Simulation summary

When Sr2GeO4 (Fddd) is calculated with r²SCAN, the magnetic moment is 0.00 μB/formula unit.
When Ba3LaTi4O12 (P63/mmc) is calculated with r²SCAN (remark: the magnetic order is undecided), the magnetic moment is 0.92 μB/formula unit.
When zinc hexafluorotitanate (#148) is calculated with r²SCAN, the magnetic moment is 0.00 μB/formula unit.
We ran r²SCAN on Lu₃P₂Se (#164) and found that its magnetic moment is 0.00 μB/formula unit.
When L10 NiPt (#123) is calculated with r²SCAN, the magnetic moment is 1.27 μB/formula unit.
We ran r2SCAN+rVV10 on SnSi₃S₈ (#82) and found that its magnetic moment is 0.00 μB/formula unit.
We ran vdW-DF-cx on beta-gallium(II) sulfide and found that its magnetic moment is 0.00 μB/formula unit.
We ran PBE on MnAuNiIn (#216) (remark: another spin order may be lower) and found that its magnetic moment is 4.06 μB/formula unit.
We ran r²SCAN on Th₂FeNiI (#187) (remark: the magnetic order is undecided) and found that its magnetic moment is 1.68 μB/formula unit.
We ran r2SCAN+U on scheelite-type SrMoO4 (I41/a) and found that its magnetic moment is 0.00 μB/formula unit.
When MgRhO₃ (#11) is calculated with r²SCAN (remark: the magnetic order is undecided), the magnetic moment is 1.0 μB/formula unit.
We ran r2SCAN+rVV10 on InClF2 (Imma) and found that its magnetic moment is 0.00 μB/formula unit.
When cesium hexafluoroosmate(V) (#166) is calculated with HSE06 (remark: other calculations of this phase find no net moment), the magnetic moment is 3.00 μB/formula unit.
When YZrAl₆ (#123) is calculated with r²SCAN, the magnetic moment is 0.00 μB/formula unit.
We ran r²SCAN on hexagonal neodymium hydroxide (remark: 4f moments left out) and found that its magnetic moment is 0.00 μB/formula unit.
We ran r²SCAN on CrCoRh6 (P4/mmm) and found that its magnetic moment is 0.00 μB/formula unit.